First-principles data

Crystal	Space group	Functional	Result
MgAg₂GeS₄	I-4, no. 82	GGA-PBEsol	cell volume V 348.3 Å³; number of formula units Z 2; volume per atom 21.77 Å³
YAu₃Ge	P4mm, no. 99	GGA-PBEsol	volume of the conventional unit cell 98.69 Å³; number of atoms in the cell 5
Ni₃Rh₄Ge	I4/mmm, no. 139	r²SCAN	conventional cell volume 204.3 Å³; number of formula units Z 2; volume per atom 12.77 Å³
InGaPSb	Pmm2	PET-OMat-S (machine-learned potential)	conventional cell volume 112.6 Å³; number of formula units Z 1; volume per atom 28.16 Å³
WC-type ZrTe	-	r2SCAN+rVV10	unit cell volume 47.98 Å³; number of formula units Z 1; volume per atom 23.99 Å³
Mg₄CoNiO₆	C2/m, no. 12	HSE06	volume of the unit cell 223.2 Å³; number of formula units Z 2
Fe₇Pb	I4/mmm, no. 139	GGA-PBEsol	conventional cell volume 199.0 Å³; number of formula units Z 2
MgZnIn	P-62m	PET-OMAD-S (machine-learned potential)	unit cell volume (Z = 3) 177.3 Å³; volume per atom 19.70 Å³
LiCu₈	I4/mmm, no. 139	HSE06	unit cell volume (18 atoms) 216.9 Å³
Ba₄Sn₂SeS₇	P1, no. 1	GGA-PBEsol	cell volume 410.7 Å³; number of formula units Z 1
Sc₂Rh₄ZnIn	P4/mmm, no. 123	r²SCAN	volume of the unit cell 124.6 Å³; number of formula units Z 1
CoSn₂	I4/mcm, no. 140	HSEsol+SOC	volume of the unit cell 206.3 Å³; number of atoms in the cell 12; volume per atom 17.19 Å³
Ca₂PdAl₃	R-3m, no. 166	r²SCAN	volume of the conventional unit cell (hexagonal axes) 361.5 Å³; number of formula units Z 3; volume per atom 20.09 Å³
Hg₂V₂OF₆	I4₁/amd, no. 141	PBE+U	unit cell volume (44 atoms) 651.2 Å³
MgLaZn	P-62m, no. 189	BEEF-vdW	unit cell volume (9 atoms) 232.1 Å³
ordered NaBr₀.₂₅Cl₀.₇₅	Pm-3m, no. 221	r²SCAN	conventional cell volume (8 atoms) 185.4 Å³
TiPt2S6	R-3	HSE06+D3	unit-cell volume (hexagonal axes) 527.3 Å³; number of formula units Z 3
CaPd2AsP	I4mm	r²SCAN	volume of the conventional unit cell (10 atoms) 177.8 Å³
BaSr₇Ca₅	Imm2, no. 44	r²SCAN	unit cell volume (Z = 2) 1423 Å³; volume per atom 54.72 Å³
HgCu8	I4/mmm	HSE06	unit-cell volume (18 atoms) 234.1 Å³
ScIr₂Cd	Fm-3m, no. 225	r²SCAN	cell volume V 265.9 Å³; number of formula units Z 4
LaScPt₂Ga₂	P-3m1, no. 164	SCAN+rVV10	cell volume V (Z = 1) 116.4 Å³
AgAsSe₃	P-1, no. 2	r2SCAN+rVV10	unit cell volume (10 atoms) 266.2 Å³; volume per atom 26.62 Å³
Na₂InSbBr₆	R3, no. 146	GGA-PBEsol	unit-cell volume (hexagonal axes, 30 atoms) 982.4 Å³
TaMoS₂Se₂	P3m1, no. 156	PBE+D3(BJ)	cell volume 231.3 Å³; number of atoms in the cell 12
AuHg₂AlS₄	I-42m, no. 121	PET-OMat-S+D3(BJ) (machine-learned potential)	volume of the conventional unit cell (16 atoms) 369.4 Å³
CaCl2	Fm-3m	r²SCAN	unit cell volume 301.3 Å³; number of atoms in the cell 12
Ru₅Ge	P2/m, no. 10	PET-MAD-S 1.6 (machine-learned potential)	unit-cell volume 82.76 Å³; number of formula units Z 1
V₂Cu	P-3m1, no. 164	PET-OMat-S (machine-learned potential)	conventional cell volume (6 atoms) 78.16 Å³; volume per atom 13.03 Å³
TlCuSc2Se4	R3m	r²SCAN	conventional cell volume (hexagonal axes) 565.0 Å³; number of atoms in the cell 24
V₃Pd	Pm-3m, no. 221	GGA-PBEsol	cell volume (Z = 1) 53.93 Å³
Cs3PrTm2Se6	C2/m	r2SCAN+rVV10	unit cell volume (Z = 2) 772.6 Å³